TiVWCo9 (R3m) / r²SCAN / energy above hull 79 meV/atom / cohesive energy 5.01 eV/atom / states at Fermi level 0.87 per eV per atom / unenhanced Sommerfeld coefficient 24.7 mJ/(mol K²) / density 10.04 g/cm³ / formation energy with spin-orbit coupling -0.015 eV/atom
TiPtAl (P63/mmc) / r²SCAN / energy above hull 29 meV/atom / cohesive energy 5.62 eV/atom / states at Fermi level 0.36 per eV per atom / unenhanced Sommerfeld coefficient 2.52 mJ/(mol K²) / density 9.58 g/cm³ / formation energy with spin-orbit coupling -0.961 eV/atom